Computed values

Task: estimate the r2SCAN result for Rh12Zr3Sc (P4/mmm).
Answer: unit cell volume 241.3 Å³ and number of atoms in the cell 16

Q: What does PBEsol give for BiFeSc2O6 (R3)?
A: The unit cell volume (hexagonal axes) is 365.4 Å³, the number of formula units Z is 3 and the volume per atom is 12.18 Å³.